DFT results

Task: estimate the r2SCAN result for CaScS₂F [#129].
Answer: isochoric specific heat capacity (298 K) 0.664 J/g·K

Q: What does r2SCAN+rVV10 give for LiI [P63mc]?
A: The isochoric specific heat capacity (298 K) is 0.344 J/g·K.

Task: estimate the r2SCAN result for CaLaO(BO₃) [#62].
Answer: isochoric specific heat capacity (298 K) 0.495 J/g·K

Q: What does r2SCAN give for InP₄N₇ [#31]?
A: The isochoric specific heat capacity (298 K) is 0.509 J/g·K.

Task: estimate the r2SCAN result for Mg₂InCr₃S₈ [#166].
Answer: isochoric specific heat capacity (298 K) 0.535 J/g·K

Task: estimate the r2SCAN result for SrY2S4 [Pnma].
Answer: isochoric specific heat capacity (298 K) 0.412 J/g·K

Q: What does r2SCAN+rVV10 give for copper sulfate [#11]?
A: The isochoric specific heat capacity (298 K) is 0.620 J/g·K.

Q: What does r2SCAN give for Mg2NF [I41/amd]?
A: The isochoric specific heat capacity (298 K) is 0.948 J/g·K.